{"compound": "Y2ZrSe5", "space_group": "Pnma", "method": "r²SCAN", "unit cell volume (32 atoms) [Å³]": 751.0}
{"compound": "BiGaTe3", "space_group": "R3m", "method": "r²SCAN", "unit cell volume (hexagonal axes) [Å³]": 446.5, "number of atoms in the cell": 15}